monoclinic Cu3Ni3Sn2 (space group Pm, No. 6), ε_biax = -1.2% in the (010) plane
functional: PBEsol+DMFT
electronic heat capacity coefficient γ: 10.136 mJ/(mol K²)

orthorhombic TaMo7 (space group Immm, No. 71)
functional: r2SCAN
energy above hull: 3 meV/atom
cohesive energy: 5.99 eV/atom
states at Fermi level: 0.47 per eV per atom
unenhanced Sommerfeld coefficient: 8.88 mJ/(mol K²)
density: 11.13 g/cm³
formation energy with spin-orbit coupling: -0.071 eV/atom